Li₃Fe₄S₇ (R3) was studied in r2SCAN meta-GGA, where its magnetic moment equals 0.00 μB per formula unit.
Within rVV10, Fe₂MnPt (Fm-3m) (remark: another spin order may be lower) is found to have a magnetic moment of 8.95 μB per formula unit.